Computed values

| Crystal | Space group | System | Method | Remark | Result |
|---|---|---|---|---|---|
| V2P2O7 | C2/c | - | r2SCAN meta-GGA | - | maximum local magnetic moment 2.24 μ_B; μ0M 0.00 T; magnetic energy difference ΔE = E_other − EFM (lowest-energy other order) -37 meV per magnetic atom |
| CaPdBN | P4/nmm | electrons | HSE06 with spin–orbit coupling | - | peak thermoelectric power factor per relaxation time at 300 K 20 ×10¹⁰ W/(m K² s); peak thermoelectric power factor per relaxation time at 600 K 64 ×10¹⁰ W/(m K² s); peak thermoelectric power factor per relaxation time at 900 K 110 ×10¹⁰ W/(m K² s) |
| half-Heusler HfRhAs | - | - | HSE06 hybrid DFT | - | ε∞ 14.6; refr. index 3.82; Δn 0.000; below-gap reflectance 0.342; electronic polarisability 10.8 Å³ per formula unit |
| FeCu3Zn4 | P4/mmm, no. 123 | - | r2SCAN meta-GGA | - | Drude plasma frequency 6.35 eV; rms band velocity at the Fermi level 7.85 ×10⁵ m/s; product of resistivity and mean free path 10.2 ×10⁻¹⁶ Ω m²; minimum unscreened plasma frequency 5.50 eV; maximum plasma frequency 6.73 eV; product of resistivity and electron mean free path along the most favourable axis 9.09 ×10⁻¹⁶ Ω m² |
| K2CeNpN4 | P2/m | - | r²SCAN shifted to the HSE06 gap | - | refractive index at 589 nm nearly normal to the ab plane 2.25; refractive index at 589 nm for light polarized along b 2.88; refractive index at 589 nm for light polarized at 5° to a 3.03 |
| UPdSb(10-10) | P6_3/mmc, no. 194 | top layer half a layer of U, then PdSb | r2SCAN meta-GGA | - | surface formation energy 1.30 J/m² |
| gamma-InSe | R3m, no. 160 | P at the Se position, 3a position with (x, y, z) = (0, 0, 0.28) | r²SCAN+rVV10 with HSE06 band edges | - | no. of unpaired e⁻ (charge 0) 1; no. of unpaired e⁻ (charge -1) 0.00 |
| SrZrO3 | Cmcm, no. 63 | mobile holes (h⁺) | r²SCAN with spin–orbit coupling | - | Seebeck coefficient at 600 K and a carrier concentration of 1e+18 cm⁻³ 812 uV/K; Seebeck coefficient at 600 K and a carrier concentration of 1e+19 cm⁻³ 614 uV/K; Seebeck coefficient at 600 K and a carrier concentration of 1e+20 cm⁻³ 416 uV/K; Seebeck coefficient at 600 K and a carrier concentration of 1e+21 cm⁻³ 230 uV/K |
| ScZr2Cu | I4/mmm, no. 139 | - | r2SCAN meta-GGA | - | PDOS(EF) of scandium 3d orbitals per eV per atom of Sc 0.80; PDOS(EF) of zirconium 4d orbitals per eV per atom of Zr 1.19; PDOS(EF) of copper 3d orbitals per eV per atom of Cu 0.12 |
| Ba2InO3Cl | P4/nmm | - | r2SCAN meta-GGA | - | highest polar LO phonon frequency 615 1/cm |
| Ca2GaSnN | P2_1/m, no. 11 | - | r2SCAN meta-GGA | - | modulus of elasticity in shear 34.0 GPa; modulus of elasticity in tension 83.9 GPa; Poisson coefficient 0.23; density 4.20 g/cm^3; bulk modulus under hydrostatic loading 50.8 GPa; elastic anisotropy index Aᵁ 0.48 |
| TiTaSe(001) | P4/nmm, no. 129 | - | r²SCAN+rVV10 | - | workfunction 3.99 eV |
| BiSb3P4Se4 | P1, no. 1 | in the BiSb3P4S4 lattice | r²SCAN+D3(BJ) | - | bulk elastic modulus 26 GPa |
| cubic CeO2 | - | Zn in an interstitial position | DD-RSH-CAM | further charges may be stable | (2+/+) thermodynamic transition level above the valence band edge 3.12 eV; (2+/+) thermodynamic transition level below the conduction band edge 1.82 eV |
| C9H5N3 | P2_1/c, no. 14 | S at the N position, 4e site (0.38, 0.67, 0.72) | HSE06 hybrid DFT | - | (+/0) thermodynamic transition level above the valence band edge 1.17 eV; (+/0) thermodynamic transition level below the conduction band edge 1.95 eV |
| SrPdFeAs2 | F222 | - | r2SCAN meta-GGA | - | atomic volume 20.3 Å3/atom |